Calculated properties

We ran r2SCAN meta-GGA on Pt3Sn4 (R-3m) and found that its SC gap is 0.043 meV, its London penetration length is 39 nm, its ξ is 3300 nm, its renormalized Sommerfeld coefficient γ_0(1 + λ_ep) is 7.3 mJ/(K² mol of formula units), its density of states at the Fermi level for both spins is 0.31 per eV per atom and its free-carrier plasma frequency is 6.1 eV.
When Y8Si11 (Imm2) is calculated with r2SCAN meta-GGA, the SC gap is 0.018 meV, the London penetration length is 86 nm, the ξ is 3200 nm, the renormalized Sommerfeld coefficient γ_0(1 + λ_ep) is 23 mJ/(K² mol of formula units), the density of states at the Fermi level for both spins is 0.38 per eV per atom and the free-carrier plasma frequency is 2.7 eV.